Simulation summary

r2SCAN predicts that Sc2RuSnC in P4/mmm has an energy above the hull (EAH) of 99 meV atom⁻¹, a cohesive energy of 5.63 eV atom⁻¹, a D(EF) of 0.51 per eV per atom, a γ_band of 5.95 mJ/(mol K²), a density of 6.43 g/cm^3 and a SOC-corrected formation energy of -0.585 eV atom⁻¹.
r2SCAN gives Y4Pd12P in Im-3m an energy above the hull (EAH) of 0.0 meV atom⁻¹, a cohesive energy of 4.99 eV atom⁻¹, a D(EF) of 0.20 per eV per atom, a γ_band of 8.0 mJ/(mol K²) and a density of 9.47 g/cm^3.
r2SCAN gives CaPt3As in I4mm an energy above the hull (EAH) of 37 meV atom⁻¹, a cohesive energy of 5.18 eV atom⁻¹, a D(EF) of 0.56 per eV per atom, a γ_band of 6.55 mJ/(mol K²), a density of 12.64 g/cm^3 and a SOC-corrected formation energy of -0.748 eV atom⁻¹.
r2SCAN predicts that Ca8PtSn2 in C2/m has an energy above the hull (EAH) of 53 meV atom⁻¹, a cohesive energy of 3.22 eV atom⁻¹, a D(EF) of 0.30 per eV per atom, a γ_band of 7.8 mJ/(mol K²), a density of 3.67 g/cm^3 and a SOC-corrected formation energy of -0.594 eV atom⁻¹.